formula; space group; case; functional; calculated band gap [eV]
ordered In0.5Al0.25Ga0.25As0.5Sb0.5; Pm; -1.5% (001) biaxial strain; DFT-HSE06; 0.54
Sn2AuPdNi8; P-1; pressure: 5 GPa; WC; 0.00
Si2O3Cl2; R-3; -; DFT-HSE06; 7.32
NiAg2GeSe4; I-4; AFM stacking of FM (110) layers; DFT (LDA); 0.00
AlGa2PAs2; I-4m2; -; DFT-HSE06; 2.15
RhLa5Te4; I4/mmm; -; DFT-HSE06; 0.00
CGe7; P3m1; -; DFT-PBEsol; 0.00
C16H10ZnN4S4; C2; +1% (010) biaxial strain; DD-r²SCANH; 4.78